{"formula": "monoclinic Sr4O4Se3", "sg": "Pm, monoclinic", "case": "F-for-O substitution (F_O), Wyckoff site 1b, x = 0.67, y = 0.5, z = 0.33, growth conditions minimizing the defect formation energy", "xc": "r2SCAN with HSE06 band edges", "remark": "further charges may be stable", "ΔHf (EF = E_VBM + Eg/2) [eV]": 0.71}
{"formula": "monoclinic dysprosium(III) oxide", "case": "N-for-O substitution (N_O), Wyck. 2a, frac. coords. 0 0 0, most defect-favoring growth limit", "xc": "r2SCAN with HSE06 band edges", "remark": "further charges may be stable", "ΔHf (EF = E_VBM + Eg/2) [eV]": 1.07}
{"formula": "orthorhombic IrSbS", "sg": "Pbca, orthorhombic", "case": "Sb monovacancy (V_Sb), Δμ at the growth limit of lowest defect ΔHf", "xc": "r2SCAN with HSE06 band edges", "remark": "further charges may be stable", "ΔHf (EF = E_VBM + Eg/2) [eV]": 3.72}
{"formula": "wurtzite-stannite CZGS", "case": "Cu-on-Zn antisite (Cu_Zn), Δμ at the growth limit of lowest defect ΔHf", "xc": "r2SCAN with HSE06 band edges", "ΔHf (EF = E_VBM + Eg/2) [eV]": -0.03}
{"formula": "orthorhombic Mg2SeO3F2", "sg": "Pnma, orthorhombic", "case": "Al-for-Mg substitution (Al_Mg), Δμ at the growth limit of lowest defect ΔHf", "xc": "r2SCAN with HSE06 band edges", "ΔHf (EF = E_VBM + Eg/2) [eV]": 1.42}
{"formula": "Sm(SeO3)Cl", "sg": "Pnma", "case": "Hf on Sm's site, in equilibrium with the phases into which the crystal would decompose", "xc": "r2SCAN with HSE06 band edges", "remark": "further charges may be stable", "ΔHf (EF = E_VBM + Eg/2) [eV]": 1.83}
{"formula": "zincblende indium(III) arsenide", "sg": "F-43m, cubic", "case": "Cr-for-In substitution (Cr_In), Δμ at the growth limit of lowest defect ΔHf", "xc": "r2SCAN+rVV10 with HSE06 band edges", "ΔHf (EF = E_VBM + Eg/2) [eV]": 1.38}
{"formula": "monoclinic tantalum(V) oxide", "sg": "Cm, monoclinic", "case": "O monovacancy (V_O), Wyck. 2a, frac. coords. 0.32 0 0.16, most defect-favoring growth limit", "xc": "r2SCAN with HSE06 band edges", "remark": "further charges may be stable", "ΔHf (EF = E_VBM + Eg/2) [eV]": -0.51}
{"formula": "orthorhombic antimony(III) selenide", "sg": "Pnma, orthorhombic", "case": "Se monovacancy (V_Se), growth environment most conducive to this defect, lattice site 4c (0.21, 0.25, 0.31)", "xc": "r2SCAN+rVV10 with HSE06 band edges", "remark": "further charges may be stable", "ΔHf (EF = E_VBM + Eg/2) [eV]": 0.75}
{"formula": "CuMg2AlSe4", "sg": "I-42m", "case": "Zn on Cu's site, in the growth that favours it most", "xc": "r2SCAN with HSE06 band edges", "remark": "further charges may be stable", "ΔHf (EF = E_VBM + Eg/2) [eV]": 0.41}
{"formula": "rhombohedral Al6C3N2", "sg": "R-3m, rhombohedral", "case": "P-for-C substitution (P_C), growth environment most conducive to this defect, lattice site 6c (0, 0, 0.13)", "xc": "r2SCAN with HSE06 band edges", "remark": "further charges may be stable", "ΔHf (EF = E_VBM + Eg/2) [eV]": 1.70}
{"formula": "PdGeS3", "sg": "C2/m", "case": "Pd on Ge's site, in the growth that favours it most", "xc": "r2SCAN+rVV10 with HSE06 band edges", "ΔHf (EF = E_VBM + Eg/2) [eV]": 2.29}
{"formula": "monoclinic strontium selenate", "sg": "P21/c, monoclinic", "case": "Y-for-Sr substitution (Y_Sr), chemical potentials set by the host's decomposition products", "xc": "r2SCAN with HSE06 band edges", "ΔHf (EF = E_VBM + Eg/2) [eV]": 0.60}
{"formula": "trigonal indium tellurate", "sg": "P321, trigonal", "case": "Mg-for-In substitution (Mg_In), defect at 3f (0.71, 0, 0.5), synthesis conditions under which it forms most readily", "xc": "r2SCAN with HSE06 band edges", "remark": "further charges may be stable", "ΔHf (EF = E_VBM + Eg/2) [eV]": 1.31}
{"formula": "orthorhombic Ba2AsSe3Br", "sg": "Pnma, orthorhombic", "case": "Ge-for-As substitution (Ge_As), Δμ at the growth limit of lowest defect ΔHf", "xc": "r2SCAN+rVV10 with HSE06 band edges", "ΔHf (EF = E_VBM + Eg/2) [eV]": 0.72}
{"formula": "tetragonal Li8N2Te", "sg": "I41md, tetragonal", "case": "Mg-for-Li substitution (Mg_Li), Wyckoff site 8b, x = 0, y = 0.15, z = 0.18, growth conditions minimizing the defect formation energy", "xc": "r2SCAN with HSE06 band edges", "remark": "further charges may be stable", "ΔHf (EF = E_VBM + Eg/2) [eV]": 0.63}